Calculations on a neutral K vacancy in K2BaMnV2O8 (space group P-3m1) (28-atom cell) with HSE06 yield a largest atomic shift in the host crystal of 0.578 Å.

With r2SCAN, we obtain for Fe_i[0] in trigonal FeTi3S6 (space group P-31c) (40-atom cell) a largest atomic shift in the host crystal of 0.082 Å.

Calculations on O_i[0] in orthorhombic IrTiP (space group Pnma) (24-atom cell) with r2SCAN yield a largest atomic shift in the host crystal of 0.276 Å.

Calculations on Al_i[0] in tetragonal Al4Ga3AgCa2 (space group P-4m2) (30-atom cell) with r2SCAN yield a largest atomic shift in the host crystal of 2.114 Å.